{"compound": "Ti2SiAs3", "space_group": "P-4m2", "method": "DFT-r2SCAN", "remark": "metallic, and in good metals electrons carry most of the heat", "ratio of bulk to shear moduli (K/G)": 1.70, "speed of longitudinal sound waves [km/s]": 6.15, "transverse acoustic velocity [km/s]": 3.53, "average sound speed v_avg [km/s]": 3.93, "Debye temperature [K]": 462, "minimum lattice thermal conductivity κ_min [W m-1 K-1]": 1.2}
{"compound": "TbPt2Si2", "space_group": "I4/mmm", "method": "DFT-r2SCAN", "remark": "elastically unstable", "C11 [GPa]": 226, "C12 [GPa]": 74.2, "C13 [GPa]": 148, "C33 [GPa]": 267, "C44 [GPa]": 74.8, "C66 [GPa]": -11.3}
{"compound": "bytízite (Cu3SbSe3)", "system": "selenium-on-antimony antisite defect", "method": "DFT-HSE06", "transition level (1-/1+) above Ev [eV]": 0.22, "transition level (1-/1+) below Ec [eV]": 1.10}
{"compound": "Sc4Pt2Ag", "space_group": "R-3m", "method": "DFT-r2SCAN", "real permittivity ε′ at 633 nm": -3.3, "imaginary dielectric function ε2(633 nm)": 9.1}
{"compound": "CoRhIr2", "space_group": "I-4m2", "method": "DFT-r2SCAN", "dNN(Co–Ir) [Å]": 2.66, "dNN(Co–Rh) [Å]": 2.66, "dNN(Rh–Ir) [Å]": 2.66}
{"compound": "ErPdIn", "space_group": "P-62m", "method": "DFT-r2SCAN", "ħΩ_p [eV]": 3.9, "rms Fermi velocity √⟨v_F²⟩ [×10⁶ m/s]": 0.39, "Allen–Dynes logarithmically averaged phonon energy [meV]": 9.4, "λ-weighted rms phonon frequency √⟨ω²⟩ [meV]": 11, "λ⟨ω²⟩ [meV²]": 86, "λ-weighted median phonon energy [meV]": 10}
{"compound": "Cd2SnSiP4", "space_group": "I-4", "system": "electrons", "method": "HSE06 + spin-orbit coupling", "S at carrier concentration 1e+18 cm⁻³ and T = 900 K [μV K⁻¹]": -546, "S at carrier concentration 1e+19 cm⁻³ and T = 900 K [μV K⁻¹]": -360, "S at carrier concentration 1e+20 cm⁻³ and T = 900 K [μV K⁻¹]": -220, "S at carrier concentration 1e+21 cm⁻³ and T = 900 K [μV K⁻¹]": -116}
{"compound": "Li2BaTe2", "space_group": "Pnma", "method": "DFT-r2SCAN", "compression modulus [GPa]": 29}
{"compound": "CaCu3Ir4O12", "space_group": "Im-3", "method": "DFT-HSE06", "calculated electronic band gap [eV]": 0.0}
{"compound": "AlTaW2O8", "space_group": "P2/c", "method": "r²SCAN+U shifted to the HSE06 gap", "calculated absorption onset energy minus bandgap [eV]": 0.21, "photon energy at which the direct absorption coefficient reaches 10 μm⁻¹ [eV]": 2.33, "α_direct at λ = 589 nm [per μm]": 2.4, "η_max of an ideal 0.5 μm thick solar cell (direct transitions only) [%]": 27.4}
{"compound": "FeSiO3", "space_group": "Pbca", "method": "r²SCAN+U", "modulus of rigidity [GPa]": 54, "Young's modulus (Y) [GPa]": 136, "measured": "shear modulus 52 GPa (ferrosilite, 298 K, Voigt-Reuss-Hill average)"}
{"compound": "MnZr2TaO8", "space_group": "C2/m", "system": "at 300 K", "method": "r²SCAN+U", "frequency ω at which the normalized cumulative κL reaches 50% [1/cm]": 75, "frequency ω at which the normalized cumulative κL reaches 90% [1/cm]": 244}